Simulation summary

crystal  space group  method  result
NaBa3Nd3Si6O20  Ama2  r2SCAN  percentage of the positive CTE contribution offset by negative-Grüneisen modes at 300 K (r2SCAN) 1 %; fully quasi-harmonic mean linear thermal expansivity at T = 300 K computed with r2SCAN 8.1 ×10⁻⁶ K⁻¹; maximum coefficient of linear thermal expansion in any direction at 300 K (r2SCAN) 12.1 ×10⁻⁶ K⁻¹; lowest linear thermal expansion coefficient in any direction at 300 K (r2SCAN) 5.6 ×10⁻⁶ K⁻¹; lowest axial thermal expansivity at 300 K from DFT with the r2SCAN functional 5.6 ×10⁻⁶ K⁻¹; r2SCAN thermal expansion anisotropy α_max − α_min over the three axes at 300 K 6.6 ×10⁻⁶ K⁻¹
Cs2Li2GeO4  P-1  r2SCAN  percentage of the positive CTE contribution offset by negative-Grüneisen modes at 300 K (r2SCAN) 0.00 %; fully quasi-harmonic mean linear thermal expansivity at T = 300 K computed with r2SCAN 20.1 ×10⁻⁶ K⁻¹; product of the modulus of elasticity E and the squared mean coefficient of linear thermal expansion at 300 K from r²SCAN 17.4 J/(m³ K²)